Computed values

PtCo in Pm3̄m, #221 / DFT-PBE (remark: another spin order may be lower) / total magnetic moment: 2.32 μB per formula unit
InBiTe₃ in R3m, #160 / r²SCAN+rVV10 / total magnetic moment: 0.00 μB per formula unit
MgCaK₂H₆ in Fm3̄m, #225 / DFT-r2SCAN / total magnetic moment: 0.00 μB per formula unit
Cs2TcO3F3 in P3m1 / r²SCAN+rVV10 / total magnetic moment: 0.00 μB per formula unit
PtMn in Pmma, #51 / r²SCAN-L (remark: not the ground state) / total magnetic moment: 4.47 μB per formula unit
Be₂Si₂SbAs₃ in P1, #1 / DFT-r2SCAN / total magnetic moment: 0.00 μB per formula unit
InCuRbF₆ in P312, #149 / rev-vdW-DF2 (remark: another spin order may be lower) / total magnetic moment: 1.00 μB per formula unit
CuPt₃Co₂ in P4/mmm, #123 / DFT-r2SCAN / total magnetic moment: 5.11 μB per formula unit
Sn₂NaAs₂ in R3̄m, #166 / vdW-DF3-opt2 / total magnetic moment: 0.00 μB per formula unit
Au₂Sc in I4/mmm, #139 / DFT-PBE / total magnetic moment: 0.00 μB per formula unit
Fe2Co in I4/mmm / DFT-r2SCAN / total magnetic moment: 7.4 μB per formula unit
Ti₃AsTe₃ in P6₃/m, #176 / r²SCAN+rVV10 / total magnetic moment: 1.03 μB per formula unit
PtPdRuO₆ in P312, #149 / DFT (LDA) (remark: another spin order may be lower) / total magnetic moment: 1.76 μB per formula unit
Sc13N15 in I4mm / DFT-r2SCAN / total magnetic moment: 0.00 μB per formula unit
CrPtO₂ in R3̄m, #166 / r²SCAN+U / total magnetic moment: 0.00 μB per formula unit
Ru₅CrSi₄ in P4/mmm, #123 / DFT (LDA) (remark: not the ground state) / total magnetic moment: 0.52 μB per formula unit
CsAg2F5 in Cmmm / DFT-r2SCAN / total magnetic moment: 0.00 μB per formula unit
Fe₂Sb₂PS in Pm, #6 / DFT (LDA) (remark: another spin order may be lower) / total magnetic moment: 1.10 μB per formula unit
Mn₂Gd₂Si₅Ge in Amm2, #38 / DFT-HSE06 (remark: another spin order may be lower) / total magnetic moment: 19.27 μB per formula unit
Pd₃Fe₁₁Li₂N₄ in Pmmm, #47 / DFT-r2SCAN / total magnetic moment: 31.61 μB per formula unit
K2ReN3 in Cmcm / DFT-r2SCAN / total magnetic moment: 0.00 μB per formula unit
Rh₂Th in P6₃/mmc, #194 / DFT-r2SCAN / total magnetic moment: 0.00 μB per formula unit
TiNi9Ge2 in P-3m1 / DFT-r2SCAN / total magnetic moment: 0.00 μB per formula unit
Mg₃Al₄Mo(HPO₄)₄(PO₄)₄·8H₂O in P1, #1 / PBE0 (remark: the magnetic order is undecided) / total magnetic moment: 2.00 μB per formula unit
ZnAlSbTe in Pca21 / DFT-r2SCAN / total magnetic moment: 0.00 μB per formula unit
Fe₂Sc₂Ge₃ in Cmcm, #63 / r²SCAN+rVV10 (remark: another spin order may be lower) / total magnetic moment: 4.99 μB per formula unit
CoAlIr₄Pt₆ in Amm2, #38 / N12 (remark: not the ground state) / total magnetic moment: 2.53 μB per formula unit
RbHCl₂ in Pnnm, #58 / r²SCAN+rVV10 / total magnetic moment: 0.00 μB per formula unit
Sn₁₅Ti₈TeO₄₈ in P1, #1 / DFT-HSE06 / total magnetic moment: 0.00 μB per formula unit
AlCuZr in Imma, #74 / DFT-PBEsol / total magnetic moment: 0.60 μB per formula unit
Zr4TlC3 in P63/mmc / DFT-r2SCAN / total magnetic moment: 0.00 μB per formula unit
ottemannite (Sn2S3) in Pnma / DFT-r2SCAN / total magnetic moment: 0.00 μB per formula unit